Simulation summary

r²SCAN+rVV10 run on cubic cadmium telluride (110) deposited on orthorhombic lanthanum ferrite (100) finished: W_sep = 0.59 J m-2, shortest film–substrate distance = 2.22 angstrom, interfacial dipole shift = 0.36 eV
DFT-r2SCAN run on CuPt-ordered Ga2AsP(11-20), Ga2AsP-terminated, with Ga2AsP beneath finished: out-of-plane displacement of outer gallium atoms (positive away from the slab centre) = -0.43 angstrom, out-of-plane displacement of outer arsenic atoms (positive away from the slab centre) = 0.32 angstrom, out-of-plane displacement of outer phosphorus atoms (positive away from the slab centre) = 0.10 angstrom
r²SCAN+rVV10 run on trigonal Sn2Cs3I9 (P-3m1) finished: orbital-resolved DOS at E_F for Sn 5s (eV⁻¹ per Sn atom) = 0.12, orbital-resolved DOS at E_F for Sn 5p (eV⁻¹ per Sn atom) = 0.026, orbital-resolved DOS at E_F for I 5p (eV⁻¹ per I atom) = 0.058
DFT-r2SCAN run on orthorhombic ScGe (Cmcm) finished: R at λ = 450 nm = 43 %, R at λ = 550 nm = 45 %, R at λ = 633 nm = 44 %, R at λ = 650 nm = 44 %